DFT results

At the r2SCAN, static, by perturbation theory level, Rb₃VO₂S₂ in Fmm2 shows a maximum static nonlinear optical coefficient d over all directions for parallel polarisations of 10.37 pm/V and a static Kurtz–Perry coefficient dKP of 5.85 pm/V.